{"compound": "RbPH2", "space_group": "C2/c, no. 15", "method": "r2SCAN meta-GGA", "energy above hull [meV/atom]": 0.0, "cohesive energy [eV/atom]": 2.56, "density [g/cm³]": 2.17}
{"compound": "Rb2PtC2", "space_group": "P-3m1, no. 164", "method": "r2SCAN meta-GGA", "energy above hull [meV/atom]": 0.0, "cohesive energy [eV/atom]": 4.64, "density [g/cm³]": 4.93, "formation energy with spin-orbit coupling [eV/atom]": -0.138}
{"compound": "Pb2NiPaS5", "space_group": "Cmc21, no. 36", "method": "r2SCAN meta-GGA", "energy above hull [meV/atom]": 20, "cohesive energy [eV/atom]": 4.53, "density [g/cm³]": 6.72, "formation energy with spin-orbit coupling [eV/atom]": -0.988}
{"compound": "RbLiSnSe2", "space_group": "C2/m, no. 12", "method": "r2SCAN+rVV10", "energy above hull [meV/atom]": 26, "cohesive energy [eV/atom]": 3.32, "density [g/cm³]": 4.24, "formation energy with spin-orbit coupling [eV/atom]": -1.049}
{"compound": "ordered Sr0.5Ca0.5I2", "space_group": "P2/m, no. 10", "method": "r2SCAN+rVV10", "energy above hull [meV/atom]": 11, "cohesive energy [eV/atom]": 3.55, "density [g/cm³]": 4.12, "formation energy with spin-orbit coupling [eV/atom]": -1.866}
{"compound": "LuAgSe2", "space_group": "P-3m1", "method": "r2SCAN meta-GGA", "energy above hull [meV/atom]": 10, "cohesive energy [eV/atom]": 4.41, "density [g/cm³]": 7.87, "observed": "LuAgSe2 (orthorhombic, AgErSe2 type, P212121): density = 7.64 g/cm³ (X-ray density)"}
{"compound": "Na5MnO4", "space_group": "Pmn21, no. 31", "method": "r2SCAN+U", "energy above hull [meV/atom]": 21, "density [g/cm³]": 2.91}
{"compound": "TbAg3(CN)6·3H2O", "space_group": "P63/mcm, no. 193", "method": "r2SCAN+rVV10", "remark": "4f levels left out", "energy above hull [meV/atom]": 321, "density [g/cm³]": 3.54}
{"compound": "Sr2SiS4", "space_group": "Pnma, no. 62", "method": "r2SCAN+rVV10", "energy above hull [meV/atom]": 44, "cohesive energy [eV/atom]": 4.80, "density [g/cm³]": 2.85, "observed": "Sr2SiS4 (monoclinic, P21/m): density = 3.18 g/cm³ (direct density measurement)"}
{"compound": "Li2MgGeCl6", "space_group": "R3", "method": "r2SCAN meta-GGA", "energy above hull [meV/atom]": 53, "cohesive energy [eV/atom]": 3.36, "density [g/cm³]": 2.55}
{"compound": "Ba(N3)Br", "space_group": "P21/m, no. 11", "method": "r2SCAN meta-GGA", "energy above hull [meV/atom]": 30, "cohesive energy [eV/atom]": 4.49, "density [g/cm³]": 4.15}
{"compound": "RbLiPaS3", "space_group": "Cmcm, no. 63", "method": "r2SCAN+rVV10", "energy above hull [meV/atom]": 0.0, "cohesive energy [eV/atom]": 4.87, "density [g/cm³]": 4.52, "formation energy with spin-orbit coupling [eV/atom]": -1.777}
{"compound": "NaMn(CN)3", "space_group": "R-3, no. 148", "method": "r2SCAN meta-GGA", "energy above hull [meV/atom]": 196, "cohesive energy [eV/atom]": 5.33, "density [g/cm³]": 2.23}
{"compound": "Pt2TiS6", "space_group": "C2/m, no. 12", "method": "r2SCAN+rVV10", "energy above hull [meV/atom]": 49, "cohesive energy [eV/atom]": 4.71, "density [g/cm³]": 5.88, "formation energy with spin-orbit coupling [eV/atom]": -0.755}
{"compound": "C36H30I2P2Pd", "space_group": "P-1, no. 2", "method": "r2SCAN+rVV10", "energy above hull [meV/atom]": 164, "cohesive energy [eV/atom]": 5.10, "density [g/cm³]": 1.85, "formation energy with spin-orbit coupling [eV/atom]": -0.001}
{"compound": "NaPuSiS4", "space_group": "P-1, no. 2", "method": "r2SCAN meta-GGA", "remark": "One compound that might be among its lowest competing phases, Pu4Si3S12 (structure by analogy, space group R3c, with 38 atoms in its primitive cell), went uncalculated, so the energy above the hull may be too low", "energy above hull [meV/atom]": 0.0}